First-principles data

| formula | space group | method | result |
|---|---|---|---|
| monoclinic intermetallic FeNi₂PdPt | P2₁/m | DFT (r2SCAN) | shortest Fe–Ni bond length 2.41 angstrom; minimum Ni–Ni interatomic distance 2.51 angstrom; shortest Fe–Pd bond length 2.54 angstrom; shortest Ni–Pt bond length 2.55 angstrom |
| trigonal Rb₃Li₂AgF₉ (rubidium lithium silver fluoride) | P3̄m1 | DFT (r2SCAN) | shortest Li–F bond length 1.84 angstrom; shortest Ag–F bond length 1.99 angstrom; shortest Rb–F bond length 2.89 angstrom |